{"compound": "Pt₃Rb₄S₅", "space_group": "No. 69", "method": "r²SCAN", "density ρ [g/cm³]": 5.62, "energy relative to competing phases [meV per atom]": 21, "cohesive energy (E_coh) [eV atom⁻¹]": 3.89}